First-principles data

trigonal Hf2YC3 (space group P-3m1, trigonal) by PBEsol => volume 13.3 Å³/atom
P21/c Bi2O3(010) on C2/c LuNbO4(010) by r²SCAN+rVV10 with HSE06 band edges => valence offset (film less substrate) 2.33 eV
Te0.37Zr0.63Se2 (space group P-3m1, trigonal), chemically disordered alloy by r²SCAN+rVV10 => formation energy -0.98 eV/atom
marcasite-type osmium ditelluride, at 300 K by r2SCAN => lattice thermal conductivity within one 100 nm grain (a) 14 W/(m K), lattice thermal conductivity within one 100 nm grain (b) 12 W/(m K), lattice thermal conductivity within one 100 nm grain (c) 20 W/(m K)
monoclinic Pb2LiNa3O6 (space group C2/m, monoclinic) by r2SCAN => electron density of states mass 0.35 m_e, effective density of conduction states at 300 K 5.3e+18 per cm³, distance to the next conduction band 2.61 eV, hole mass 4.0 m_e, hole density of states mass 9.9 m_e, effective density of valence states at 300 K 7.8e+20 per cm³
tetragonal Al8Ag2Ni3Rh3 (space group P4/mmm, tetragonal) by PET-OMat-S (machine-learned potential) => formation energy -0.60 eV/atom
GaP (gallium phosphide) by r2SCAN => theoretical least direct gap 2.31 eV; vs observed: smallest direct gap 2.8 eV
monoclinic Pt3Co (space group C2/m, monoclinic) by r2SCAN => states at the Fermi level 0.97 per eV per atom
rhombohedral SnSb2Te4 (space group R-3m, rhombohedral) by r²SCAN+SOC (remark: The undoped crystal's own electrons and holes change the coefficient by 10 μV/K or more up to 10¹⁸ per cm³ at 300 K, up to 10¹⁹ at 600 K and up to 10²⁰ at 900 K, and the second set's often at heavier doping and lower temperature too. Those values hang on the gap, and on giving electrons and holes the same relaxation time. r2SCAN usually makes a gap too narrow. HSE06 gives these bands a gap of 0.12 eV) => undoped carriers of each sign (600 K) 5.5e+18 per cm³, undoped carriers of each sign (900 K) 2.3e+19 per cm³
tetragonal TiY2LaO (space group P4/mmm, tetragonal) by SevenNet-0 (machine-learned potential) => lowest optical phonon at the zone centre (negative if imaginary) -152.2 cm⁻¹
tetragonal Tc4WTaZr4C5 (space group P4mm, tetragonal) by r2SCAN => net magnetic moment 0.00 μB/atom
tetragonal Li4SSe (space group P4/mmm, tetragonal) by LDA => hole mass (harmonic mean over directions) 0.636 m_e, shear modulus (Hill average) 31.73 GPa, Young's modulus (Hill average) 76.19 GPa, elastic constant C11 85.66 GPa, elastic constant C12 18.68 GPa